Task: estimate the GGA-PBEsol result for Ag4Au4Al (Cm) (+2% biaxial strain in the (001) plane).
Answer: near-Fermi-level density of states (DOS, window half-width ≈ 0.2 eV) 0.297 states/eV per atom, strain-induced change in total energy 3.346 meV atom⁻¹ and average in-plane stress (tensile positive) 1.449 GPa

Task: estimate the r2SCAN+rVV10 result for tetragonal AuZn2SbO6 (P4_2/mmc).
Answer: enthalpy of formation -1.20 eV/atom

Task: estimate the r2SCAN+U result for monoclinic Hf2CrBa3O9 (C2/m).
Answer: u_rms(Ba) along a at 298 K 0.072 Å, rms displacement of Ba along the b axis at 298 K 0.072 Å, r.m.s. amplitude of thermal vibration of Ba along the c-axis at T = 298 K 0.073 Å, u_rms(Cr) along a at 298 K 0.055 Å, rms displacement of Cr along the b axis at 298 K 0.057 Å and r.m.s. amplitude of thermal vibration of Cr along the c-axis at T = 298 K 0.057 Å

Task: estimate the SevenNet-l3i5 (machine-learned potential) result for cubic AuCaBaAs (F-43m).
Answer: minimum optical phonon frequency ω_min at the Γ point (imaginary modes negative) 53.34 cm-1

Task: estimate the r²SCAN result for orthorhombic Cu4Y3Ge4 (Immm).
Answer: C_abs/V of a small sphere in water (400–700 nm) 17 μm²/μm³ and C_abs/V of a small sphere in water (700–1350 nm) 7.2 μm²/μm³

Q: What does r2SCAN+D3(BJ) give for a two-dimensional (2D) nanosheet of monoclinic RhTeCl (C2/m) (1 layer thick)?
A: The cleaving energy is 0.35 J/m².

Task: estimate the r²SCAN result for orthorhombic CuPtMg4La2 (Amm2).
Answer: elastic stiffness C11 78.0 GPa, elastic stiffness C12 48.8 GPa, elastic stiffness C13 29.9 GPa, elastic stiffness C22 81.1 GPa, elastic stiffness C23 45.5 GPa and elastic stiffness C33 97.1 GPa

Q: What does r²SCAN give for hexagonal Ga2Ir3Mg3B (P-62m)?
A: The interband contribution to ε2 at 0.5 eV is 55, the interband contribution to ε2 at 0.75 eV is 53, the interband contribution to ε2 at 1 eV is 28, the interband contribution to ε2 at 1.25 eV is 22, the interband contribution to ε2 at 1.5 eV is 19 and the interband contribution to ε2 at 2 eV is 15.